First-principles data

rock-salt CrN (#225); DFT (PBE) (remark: not the ground state); total magnetic moment: 2.76 μB/formula unit
Heusler Pd2TiAl (Fm-3m); DFT (PBE); total magnetic moment: 0.00 μB/formula unit
Ni5Al4Ge (#166); r2SCAN meta-GGA; total magnetic moment: 0.00 μB/formula unit
LiSn4Se5 (#87); r2SCAN+rVV10; total magnetic moment: 0.00 μB/formula unit
CdCoF4 (#65); DFT (PBE) (remark: another spin order may be lower); total magnetic moment: 3.0 μB/formula unit
MnFe2Sn (#225); WC (remark: not the ground state); total magnetic moment: 3.08 μB/formula unit
SmCuS2 (P21/c); DFT (PBE) (remark: 4f moments left out); total magnetic moment: 0.00 μB/formula unit
GaVO4 (#20); r2SCAN+U; total magnetic moment: 0.00 μB/formula unit
Lu4Se3S (#166); r2SCAN meta-GGA; total magnetic moment: 0.00 μB/formula unit
Hf2CSb (#194); optB86b-vdW; total magnetic moment: 0.00 μB/formula unit
β-VO(PO4); r2SCAN+rVV10; total magnetic moment: 0.00 μB/formula unit
Cr2GaC (R-3m); HSE12 (remark: other calculations of this phase find no net moment); total magnetic moment: 5.22 μB/formula unit
SrGa2O4 (Pnma); r2SCAN meta-GGA; total magnetic moment: 0.00 μB/formula unit
FeF3 (C2); r2SCAN+U; total magnetic moment: 1.0 μB/formula unit
KAuTe (P63/mmc); r2SCAN+rVV10; total magnetic moment: 0.00 μB/formula unit
MnIn (#221); v2-sregTM (remark: not the ground state); total magnetic moment: 3.50 μB/formula unit
Ag2ScSbO5 (#2); r2SCAN+rVV10; total magnetic moment: 0.00 μB/formula unit
CuAu2TaTe4 (#28); r2SCAN+rVV10; total magnetic moment: 0.00 μB/formula unit
RhPdAg2Zn4 (P4/mmm); r2SCAN meta-GGA; total magnetic moment: 0.00 μB/formula unit
V2Zn5In (#21); v2-sregTM (remark: another spin order may be lower); total magnetic moment: 5.00 μB/formula unit
Mn2GeSe4 (Pnma); r2SCAN meta-GGA; total magnetic moment: 0.00 μB/formula unit
La2ZnO2Te2 (#115); r2SCAN meta-GGA; total magnetic moment: 0.00 μB/formula unit
LiInSnO4 (#74); r2SCAN+rVV10; total magnetic moment: 0.00 μB/formula unit
RaV12S16 (#8); r2SCAN meta-GGA; total magnetic moment: 0.00 μB/formula unit
SrCuPF (P4/mmm); r2SCAN+rVV10; total magnetic moment: 0.00 μB/formula unit
K2CrH5 (#123); HISS (remark: not the ground state); total magnetic moment: 3.00 μB/formula unit
Ba3VRu2O9 (#194); PBE+U; total magnetic moment: 0.00 μB/formula unit
Th(BH4)4 (#97); r2SCAN+rVV10; total magnetic moment: 0.00 μB/formula unit
Mn2Co4GaGe (#166); r2SCAN meta-GGA; total magnetic moment: 9.22 μB/formula unit
MoTe2 (#205); DFT-LDA (remark: another spin order may be lower); total magnetic moment: 1.72 μB/formula unit
TlSc2InS4 (#187); r2SCAN+rVV10; total magnetic moment: 0.00 μB/formula unit
FeInAsO (P4/nmm); r2SCAN meta-GGA; total magnetic moment: 0.00 μB/formula unit